C18H28Cl4N4O10S2Zn (space group P-1, #2), (1-10) slab, terminated by H (out of CHS), with H (out of CH), H, C (out of CH), CH (out of COH), a half layer of H, N, H (out of CH), Cl, C (out of CH), a half layer of H, O (out of COH), H, Cl, O, H (out of CH), H, CH2, C (out of CH), CH, H, CS (out of CHS) and C2O2 beneath / r2SCAN+rVV10 / mean in-plane tensile surface stress: 0.1 N/m
AsTe (space group Fm-3m, #225), (110) slab, terminated by a half layer of AsTe, with AsTe beneath / r2SCAN+rVV10 / mean in-plane tensile surface stress: 0.5 N/m
SrCu2O3 (space group Cmmm, #65), (001) slab, terminated by a half layer of Sr, with Cu2O3 beneath / DFT-r2SCAN / mean in-plane tensile surface stress: -0.3 N/m
Cr (space group Im-3m, #229), (100) slab, Cr-terminated, with Cr beneath / DFT-r2SCAN / mean in-plane tensile surface stress: 0.2 N/m
Na2Sn(OH)6 (space group R-3, #148), (0001) slab, terminated by 3 H, with 3 O beneath / r2SCAN+rVV10 / mean in-plane tensile surface stress: 0.1 N/m
Rb2ZnH4 (space group Pnma, #62), (001) slab, Rb-terminated, with 2 H beneath / DFT-r2SCAN / mean in-plane tensile surface stress: 0.1 N/m
Ti2In5 (space group P4/mbm, #127), (110) slab, terminated by 2 In (out of TiIn2), with Ti (out of TiIn2) and 2 In beneath / DFT-r2SCAN / mean in-plane tensile surface stress: 1.9 N/m
La5Pb3 (space group P63/mcm), (10-10) surface, ending in Pb over La / DFT-r2SCAN / mean in-plane tensile surface stress: 1.1 N/m
δ-NbNi3, (100) slab, NbNi3-terminated, with NbNi3 beneath / DFT-r2SCAN / mean in-plane tensile surface stress: 2.7 N/m
ScRhAu2 (space group P4/mmm), (001) surface, ending in half a plane of Au over ScRh / DFT-r2SCAN / mean in-plane tensile surface stress: 2.2 N/m
Cu3Au-type Pt3In, (110) slab, terminated by a half layer of PtIn, with 2 Pt beneath / DFT-r2SCAN / mean in-plane tensile surface stress: 1.8 N/m
LaPtGa (space group Pnma, #62), (001) slab, Ga-terminated, with Pt beneath / DFT-r2SCAN / mean in-plane tensile surface stress: 1.0 N/m
Cu2BS3 (space group Cc), (010) surface, ending in BS2 over Cu / DFT-r2SCAN / mean in-plane tensile surface stress: 0.2 N/m
CaNi3 (space group R-3m, #166), (10-11) slab, terminated by a half layer of Ca, with Ni beneath / DFT-r2SCAN / mean in-plane tensile surface stress: 2.2 N/m
Mg2ZrO4 (space group C2/m, #12), (100) slab, O-terminated, with Mg beneath / DFT-r2SCAN / mean in-plane tensile surface stress: 0.1 N/m
SbTe2Se6 (space group C2/m, #12), (40-1) slab, Se-terminated, with Te, Se, Se and Sb beneath / r2SCAN+rVV10 / mean in-plane tensile surface stress: -0.2 N/m
Cu (space group R-3m, #166), (0001) slab, Cu-terminated, with Cu beneath / DFT-r2SCAN / mean in-plane tensile surface stress: 1.9 N/m
Sr2RhN (space group P4/mmm, #123), (001) slab, terminated by a half layer of Rh, with Sr2N beneath / r2SCAN+rVV10 / mean in-plane tensile surface stress: 0.4 N/m
CrAl2 (space group Pnma), (210) surface, ending in CrAl2 over CrAl2 / DFT-r2SCAN / mean in-plane tensile surface stress: 1.5 N/m
MgGa5O8 (space group F-43m), (310) surface, ending in half a plane of Ga2O4 over 2 O / DFT-r2SCAN / mean in-plane tensile surface stress: 2.6 N/m
Ba3Pd2Sb4 (space group C2/m, #12), (010) slab, Ba3Pd2Sb4-terminated, with Ba3Pd2Sb4 beneath / r2SCAN+rVV10 / mean in-plane tensile surface stress: 0.1 N/m
Y2ZnO4 (space group C2/m, #12), (001) slab, O-terminated, with Y beneath / DFT-r2SCAN / mean in-plane tensile surface stress: 1.0 N/m
MnPtAl (space group P63/mmc, #194), (0001) slab, terminated by a half layer of Mn, with PtAl beneath / DFT-r2SCAN / mean in-plane tensile surface stress: 0.8 N/m
Ca3GeN (space group Pm-3m), (110) surface, ending in half a plane of Ca over CaGeN / DFT-r2SCAN / mean in-plane tensile surface stress: 0.4 N/m
Ti6Si2P (space group P-62m, #189), (10-10) slab, Ti-terminated, with Si beneath / DFT-r2SCAN / mean in-plane tensile surface stress: 1.0 N/m